Q: What does PBEsol+DMFT give for B1 C1 Gd2 Rh6 (Fm-3m, No. 225)?
A: The electronic specific heat coefficient Cel/T is 19.35 mJ/(mol K²).

Task: estimate the PBEsol+DMFT result for MoPt3 (Pm-3m) (+0.75% biaxial strain in the (001) plane).
Answer: electronic specific heat coefficient Cel/T 22.668 mJ/(mol K²)

Task: estimate the PBEsol+DMFT result for Ti1 V3 (Cmcm, No. 63).
Answer: electronic specific heat coefficient Cel/T 21.940 mJ/(mol K²)
Measurements on V0.75Ti0.25 (alloy, bcc, Im-3m) find a Sommerfeld coefficient of 10.6 mJ/(mol K²) (normal state).

Task: estimate the PBEsol+DMFT result for cubic Laves phase NbCo₂ (+1% (001) biaxial strain).
Answer: electronic specific heat coefficient Cel/T 14.712 mJ/(mol K²)
Experiment gives unstrained NbCo2 (MgCu2 type, Fd-3m) a Sommerfeld coefficient of 18.9 mJ/(mol K²).

Q: What does PBEsol+DMFT give for MgNiP (P4/nmm)?
A: The electronic specific heat coefficient Cel/T is 4.488 mJ/(mol K²).

Task: estimate the PBEsol+DMFT result for As1 Li1 Ni1 (F-43m, No. 216).
Answer: electronic specific heat coefficient Cel/T 4.947 mJ/(mol K²)

Task: estimate the PBEsol+DMFT result for Co4 Mn1 (I4/m, No. 87).
Answer: electronic specific heat coefficient Cel/T 51.85 mJ/(mol K²)

Task: estimate the PBEsol+DMFT result for Co3 Ni2 (C2/m, No. 12).
Answer: electronic specific heat coefficient Cel/T 95.75 mJ/(mol K²)

Q: What does PBEsol+DMFT give for TaW6Ru (P4/mmm)?
A: The electronic specific heat coefficient Cel/T is 13.352 mJ/(mol K²).

Q: What does PBEsol+DMFT give for WNi2 (Immm)?
A: The electronic specific heat coefficient Cel/T is 4.872 mJ/(mol K²).

Q: What does PBEsol+DMFT give for Sr2NiAuP2 (P-6m2)?
A: The electronic specific heat coefficient Cel/T is 5.460 mJ/(mol K²).

Task: estimate the PBEsol+DMFT result for Co1 Fe1 Ga1 Nb1 (F-43m, No. 216).
Answer: electronic specific heat coefficient Cel/T 24.340 mJ/(mol K²)

Q: What does PBEsol+DMFT give for the (110) Ti1 Zn1 Zr4 surface (P4/mmm, No. 123) (4.4 Å slab)?
A: The electronic specific heat coefficient Cel/T is 19.602 mJ/(mol K²).

Q: What does PBEsol+DMFT give for Cu4 Ti3 (I4/mmm, No. 139) (-2.4% strain along the [001] axis, no transverse cell relaxation)?
A: The electronic specific heat coefficient Cel/T is 15.113 mJ/(mol K²).

Task: estimate the PBEsol+DMFT result for 1T-VS₂ (P-3m1, No. 164).
Answer: electronic specific heat coefficient Cel/T 9.324 mJ/(mol K²)

Q: What does PBEsol+DMFT give for Co7 Ti6 (R-3m, No. 166)?
A: The electronic specific heat coefficient Cel/T is 67.12 mJ/(mol K²).

Q: What does PBEsol+DMFT give for a sheet of Mo2 O8 W1 (P-3m1, No. 164) (2 layers thick)?
A: The electronic specific heat coefficient Cel/T is 7.55 mJ/(mol K²).

Q: What does PBEsol+DMFT give for La1 Pd2 Sb2 Zr1 (P-3m1, No. 164)?
A: The electronic specific heat coefficient Cel/T is 6.288 mJ/(mol K²).

Q: What does PBEsol+DMFT give for Pt1 Rh1 Sc1 Zn1 (I-4m2, No. 119)?
A: The electronic specific heat coefficient Cel/T is 4.892 mJ/(mol K²).

Q: What does PBEsol+DMFT give for Co1 Gd1 Ge3 (I4mm, No. 107)?
A: The electronic specific heat coefficient Cel/T is 4.150 mJ/(mol K²).

Task: estimate the PBEsol+DMFT result for RbCrTeO6 (P312) (at 5 GPa).
Answer: electronic specific heat coefficient Cel/T 46.845 mJ/(mol K²)

Q: What does PBEsol+DMFT give for Ga3 Pd2 (P6₃/mmc, No. 194) (in the unit cell of Pd₂Sn₃)?
A: The electronic specific heat coefficient Cel/T is 4.515 mJ/(mol K²).

Q: What does PBEsol+DMFT give for O1 Sc2 Ti1 (P6₃/mmc, No. 194) (in the unit cell of Sc₂ZrO)?
A: The electronic specific heat coefficient Cel/T is 14.068 mJ/(mol K²).

Task: estimate the PBEsol+DMFT result for Co2 Ge1 P1 Sr1 (Fmm2, No. 42) (ordered, space group Fmm2).
Answer: electronic specific heat coefficient Cel/T 21.255 mJ/(mol K²)